## CaCuN (No. 63)
r²SCAN results
volume per atom: 17 A^3/atom